Calculated properties

1. UO2Cl2 (Pnma), Cl_O defect, crystallographic site 4c, frac. coords. [0.3, 0.25, 0.94]: r2SCAN with HSE06 band edges emission linewidth at 300 K for electron capture by the +1 charge state 0.48 eV
2. ordered In₀.₅Ga₁.₅O₃ (P-1, #2), Dy dopant on an In site: r2SCAN with HSE06 band edges emission linewidth at 300 K for electron capture by the +1 charge state 0.67 eV
3. SrAl2S4 (Fddd), S_i defect: r2SCAN with HSE06 band edges emission linewidth at 300 K for electron capture by the -1 charge state 0.51 eV
4. Rb2ThF6 (P-62m), v_F defect, at (x, y, z) = (0.67, 0, 0.5), Wyckoff 3g: r2SCAN with HSE06 band edges (remark: further charges may be stable) photoluminescence linewidth at 300 K for recombination of a valence-band hole with the defect in charge state 0 0.67 eV
5. Cd2GeP4 (Pnma), O_P defect, crystallographic site 4c, frac. coords. [0.1, 0.25, 0.96]: r2SCAN with HSE06 band edges photoluminescence linewidth at 300 K for recombination of a valence-band hole with the defect in charge state 0 0.28 eV
6. W2O3(PO4)2 (Pnma), O vacancy, site 4c at 0.33 0.25 0.52: r2SCAN with HSE06 band edges (remark: further charges may be stable) photoluminescence linewidth at 300 K for recombination of a valence-band hole with the defect in charge state +1 0.71 eV
7. Cd3ZnTe4 (I-42m), interstitial Cd: r2SCAN+rVV10 with HSE06 band edges (remark: further charges may be stable) photoluminescence linewidth at 300 K for recombination of a valence-band hole with the defect in charge state +1 0.31 eV
8. Ga27As26N (P1), N vacancy: r2SCAN with HSE06 band edges emission linewidth at 300 K for electron capture by the 0 charge state 0.30 eV
9. Ga2TeS2 (Cc), v_Ga defect, Wyck. 4a, frac. coords. 0 0.07 0: r2SCAN+rVV10 with HSE06 band edges (remark: further charges may be stable) photoluminescence linewidth at 300 K for recombination of a valence-band hole with the defect in charge state -2 0.36 eV
10. Cs2GeCl6 (Fm-3m), S_Cl defect: r2SCAN+rVV10 with HSE06 band edges photoluminescence linewidth at 300 K for recombination of a valence-band hole with the defect in charge state -1 0.46 eV
11. Ca3In2Si3O12 (Ia-3d), N_O defect: r2SCAN with HSE06 band edges photoluminescence linewidth at 300 K for recombination of a valence-band hole with the defect in charge state -1 0.71 eV
12. 3R-MoSeS (R3m), F on S's site: r2SCAN+rVV10 with HSE06 band edges photoluminescence linewidth at 300 K for recombination of a valence-band hole with the defect in charge state 0 0.32 eV